[rVV10+U] Lu2BiTe in R-3m: unit cell volume (hexagonal axes) = 356.6 Å³, number of formula units Z = 3, volume per atom = 29.71 Å³
[r2SCAN] USn in Pm-3m: unit cell volume = 53.26 Å³, number of atoms in the cell = 2
[PET-MAD-S 1.6 (machine-learned potential)] Nb2Pb in I4/mmm: unit-cell volume (6 atoms) = 120.1 Å³
[PBE+U] Cu4VO4 in P-1: unit-cell volume (Z = 2) = 230.0 Å³